Computed values

Calculations on La₆SnSb₅ [C2/m, no. 12] with r²SCAN+rVV10 yield a formation energy of -1.37 eV per atom. Calculations on MgNi4O8 [R-3m] with r²SCAN+U yield a free path beyond which half of the heat is carried at 300 K by the Boltzmann equation in r2SCAN+U of 76.2 nm and a share of the heat-carrying phonons' scattering that is by four-phonon collisions at 300 K by the Boltzmann equation in r2SCAN+U of 2.9 %. With r2SCAN, we obtain for orthorhombic MgGeN₂ (temperature: 300 K) a lattice thermal conductivity of 65 W/(m K), an isotopically pure lattice thermal conductivity of 72 W/(m K), a lattice thermal conductivity in 100 nm grains of 22 W/(m K), a lattice thermal diffusivity of 27 mm²/s, an isochoric heat capacity of 2.41 MJ/(m³ K) and a heat capacity weighted anharmonic linewidth percent of frequency of 0.41. Calculations on BaCaHgCl6 [P-31c] with r²SCAN+rVV10 yield a formation energy of -2.16 eV per atom. With r2SCAN, we obtain for Ti₄PdHg [P4/mmm, no. 123] a lowest optical phonon at the zone centre (negative if imaginary) of 78.93 cm⁻¹. With WC, we obtain for La3SbAs2 [Immm] a density of states within about 0.4 eV of the Fermi level of 0.201 states/eV per atom. With r²SCAN + spin-orbit coupling, we obtain for GeTe [Pnma] (remark: The undoped crystal's own electrons and holes change the coefficient by 10 μV/K or more up to 10¹⁹ per cm³ at 600 K and up to 10²⁰ at 900 K, and the second set's often at heavier doping and lower temperature too. Those values, of which some even have their sign reversed, hang on the gap, and on giving electrons and holes the same relaxation time. r2SCAN usually makes a gap too narrow. HSE06 gives these bands a gap of 0.48 eV) a undoped Seebeck coefficient (a, 300 K) of -570 μV/K, a undoped Seebeck coefficient (a, 600 K) of -387 μV/K, a undoped Seebeck coefficient (a, 900 K) of -320 μV/K, a undoped Seebeck coefficient (b, 300 K) of 419 μV/K, a undoped Seebeck coefficient (b, 600 K) of 304 μV/K and a undoped Seebeck coefficient (b, 900 K) of 260 μV/K. Calculations on Mn₃CrTe₈ [R3̄m, no. 166] with r²SCAN+rVV10 yield a states at Fermi level with spin-orbit coupling of 0.33 per eV per atom.